Computed values

crystal & space group & functional & result \\
\hline
TlGeICl$_2$ & Cm & r2SCAN+rVV10 & electrons per atom (filled shells, I 5p) 5.2; band centre from the valence band top (filled shells, I 5p) -2.75 eV; electrons per atom (filled shells, Cl 3p) 5.4; band centre from the valence band top (filled shells, Cl 3p) -4.07 eV \\
SrCo$_3$Ge$_2$ & P6$_3$/mmc & r2SCAN & electrons per atom (filled shells, Co 3d) 7.8; band centre from the Fermi level (filled shells, Co 3d) -2.69 eV; electrons per atom (filled shells, Ge 4s) 1.6; band centre from the Fermi level (filled shells, Ge 4s) -9.04 eV; electrons per atom (filled shells, Ge 4p) 3.4; band centre from the Fermi level (filled shells, Ge 4p) -3.25 eV \\
RbKGeSe$_3$ & P-1 & r2SCAN+rVV10 & electrons per atom (filled shells, Ge 4p) 2.3; electrons per atom (filled shells, Se 4p) 4.8; band centre from the valence band top (filled shells, Se 4p) -1.37 eV \\
SrYNpO$_6$ & P-31c & r2SCAN & electrons per atom (filled shells, Y 4d) 1.1; band centre from the valence band top (filled shells, Y 4d) -2.15 eV; electrons per atom (filled shells, Np 6d) 1.7; band centre from the valence band top (filled shells, Np 6d) -3.06 eV; electrons per atom (filled shells, Np 5f) 3.5; band centre from the valence band top (filled shells, Np 5f) -1.80 eV \\